{"formula": "WMoSe4", "case": "sheet", "xc": "DFT-r2SCAN", "ionization potential [eV]": 5.40}
{"formula": "Ba(BrO3)2", "sg": "Fdd2", "xc": "DFT-r2SCAN", "density [g/cm³]": 4.00, "energy above competing phases [meV/atom]": 131, "cohesive energy [eV/atom]": 3.15}
{"formula": "4H-PbI2", "sg": "P63mc", "case": "sheet, 1 layer", "xc": "PET-MAD-S 1.6+D3(BJ) (machine-learned potential)", "cleavage energy [J/m2]": 0.18}
{"formula": "thorium nickel antimonide ThNiSb", "sg": "Pnma", "xc": "DFT-r2SCAN", "density [g/cm³]": 9.96, "energy above competing phases [meV/atom]": 48, "cohesive energy [eV/atom]": 5.23, "states at Fermi level [per eV per atom]": 0.82}
{"formula": "neodymium copper selenide NdCuSe2", "sg": "P21/c", "xc": "DFT-r2SCAN", "remark": "4f moments left out", "magnetic moment [μB/atom]": 0.00}
{"formula": "B3 AlAs", "case": "-0.8% biaxial strain in the (110) plane", "xc": "PBE+D4", "remark": "doubtful: the result may have an error that comes from the set-up or the analysis", "electron effective mass [m_e]": 0.33, "measured": "unstrained AlAs (F-43m): electron mass = 0.71 m_e (low temperature)"}
{"formula": "ZrWTi2Ge4", "sg": "I-4m2", "xc": "PET-MAD-S 1.6 (machine-learned potential)", "lowest optical phonon at the zone centre (negative if imaginary) [cm⁻¹]": -82.80}
{"formula": "vanadium oxide V2O5", "sg": "Cc", "xc": "DFT-r2SCAN", "density [g/cm³]": 2.27, "energy above competing phases [meV/atom]": 42, "cohesive energy [eV/atom]": 5.80, "measured": "V2O5 (Pmmn): cohesive energy = 5.6292 eV per atom (0 K); V2O5 (orthorhombic, Pmmn): density = 3.35 g/cm³ (theoretical density)"}
{"formula": "sodium barium bismuth oxide Na2BaBi2O5", "sg": "P1", "xc": "DFT-HSE06", "calculated band gap [eV]": 3.40}
{"formula": "potassium aluminum germanide KAlGe", "sg": "P4/nmm", "xc": "WC", "volume [Å³/atom]": 25.2}
{"formula": "hcp Na", "xc": "r2SCAN+D3(BJ)", "density of states within about 0.2 eV of the Fermi level [states/eV per atom]": 0.446, "mean Fermi velocity [10⁵ m/s]": 10.99}
{"formula": "Ba5Cu2Sb2Te3", "sg": "R-3m", "xc": "DFT-r2SCAN", "magnetic moment [μB/atom]": 0.00}